Simulation summary

Within DFT (r2SCAN), Ni8Ir (I4/mmm, no. 139) is found to have a percent change of axes for 1 percent of volume (a) of 0.34 and a percent change of axes for 1 percent of volume (c) of 0.33.

Within DFT (r2SCAN), Y2InSbO7 (Imma, no. 74) is found to have a percent change of axes for 1 percent of volume (a) of 0.39, a percent change of axes for 1 percent of volume (b) of 0.27 and a percent change of axes for 1 percent of volume (c) of 0.34.

BaAg2As2 (I4/mmm, no. 139) was studied in DFT (r2SCAN), where its percent change of axes for 1 percent of volume (a) equals 0.35 and its percent change of axes for 1 percent of volume (c) equals 0.30.

Within DFT (r2SCAN), LiN3 (C2/m, no. 12) is found to have a percent change of axes for 1 percent of volume (a) of 0.38, a percent change of axes for 1 percent of volume (b) of 0.39 and a percent change of axes for 1 percent of volume (c) of 0.35.